Computed values

| Compound | Space group | Case | Functional | Transition level below conduction band (+1/-1) [eV] |
|---|---|---|---|---|
| BaTiO3 | C2221 | Al on Ti's site, site 4a at 0.03 0 0 | r2SCAN with HSE06 band edges | 3.07 |